Formula, Method, Constant-volume heat capacity at 50 K [J/(mol K)], Constant-volume heat capacity at 100 K [J/(mol K)], Constant-volume heat capacity at 200 K [J/(mol K)], Constant-volume heat capacity at 298 K [J/(mol K)], Constant-volume heat capacity at 600 K [J/(mol K)], Constant-volume heat capacity at 1000 K [J/(mol K)]
full-Heusler Co2TiSi, r2SCAN, 8.4, 39.6, 75.6, 87.6, 96.4, 98.4